Neutral tellurium on the germanium site (Te_Ge) (site 2 of 3) in monoclinic SnGe₃Te₄ (space group Pm, No. 6) (32-atom cell) was studied in HSE06, where its calculated energy separation between the highest filled and lowest empty states equals 0.000 eV.

Within Boltzmann equation in r2SCAN+rVV10, with Hg's mass set to 112.4, HgCd3Se4 (space group P-4m2) (temperature: 300, mass of: Hg, mass: 112.4) is found to have a directionally averaged κL at 300 K from the r2SCAN phonon BTE with one element's mass altered of 1.13 W/(m·K), a maximum directional κL at 300 K from the r2SCAN phonon Boltzmann transport equation with one element's mass modified of 1.16 W/(m·K), a lattice thermal conductivity along the least conductive direction at 300 K (BTE, r2SCAN, one element's atomic mass modified) of 1.07 W/(m·K), a ratio of maximum to minimum directional lattice thermal conductivity at 300 K from the Boltzmann transport equation with r2SCAN and an altered atomic mass for one element of 1.08, an isotopically pure average lattice thermal conductivity at 300 K (r2SCAN, BTE, one element's mass changed) of 1.14 W/(m·K) and a mean phonon Γ/ω at 300 K (r2SCAN BTE, atomic mass of one species altered) of 5.67 %.

Within r2SCAN+rVV10 with HSE06 band edges, the cubic Nb₃Ge (111)/hexagonal InN (0001)A contact (remark: this method failed a lab check: a barrier's change between two metals on one substrate) is found to have an Ec − EF at the interface of -0.811 eV and an EF − Ev at the interface of 1.50 eV.

La6GeSb2 (space group Amm2) was studied in r2SCAN+rVV10, where its saturation magnetization equals 0.082 T and its electron spin polarisation at εF equals -7 %.

Within r2SCAN+rVV10, trigonal K₄PtIn₂ (space group P3̄m1, No. 164) is found to have a volume per atom of 48.6 Å³/atom.

Within r2SCAN, Sc3Ag2In3 (space group P-62m) is found to have a Sc 3d partial density of states at the Fermi level per eV per Sc atom of 0.89, an Ag 4d partial density of states at the Fermi level per eV per Ag atom of 0.059, an In 5s partial density of states at the Fermi level per eV per In atom of 0.041 and an In 5p partial density of states at the Fermi level per eV per In atom of 0.33.

Neutral platinum on the cobalt site (Pt_Co) (site 3 of 5) in monoclinic Co₅Pt₇ (space group Cm, No. 8) (36-atom cell, Pt-rich) was studied in HSE06 (remark: doubtful: it includes the strain energy of another functional's geometry), where its ΔEf equals -0.82 eV.

the Cd (0001)–polar orthorhombic hafnia-structured ZrO₂ (100) interface was studied in r2SCAN+rVV10 with HSE06 band edges, where its Ec − EF at the interface equals 0.95 eV.

The (0001) facet of hexagonal ScTaN₂ (space group P6₃/mmc, No. 194) was studied in r2SCAN, where its WF equals 3.47 eV.

Within r2SCAN+U, huntite-type YFe3(BO3)4 (space group R32) is found to have a magnetic moment of 0.00 μB per atom.

YbIrGe3 (space group I4mm) was studied in r2SCAN, where its volume per atom equals 19.1 Å³/atom.

Within r2SCAN+rVV10, amorphous Sb₀.₁₇Se₀.₇₃S₀.₁ (remark: a learned potential made the glass; its conductivities tend to be high) is found to have a minimum thermal conductivity κ_min at 300 K from the Cahill model of 0.24 W/(m·K), a high-temperature limit of the Cahill-Pohl minimum thermal conductivity of 0.25 W/(m·K), a longitudinal acoustic (LA) sound velocity vLA of 2.09 km/s and a vT of 1.11 km/s.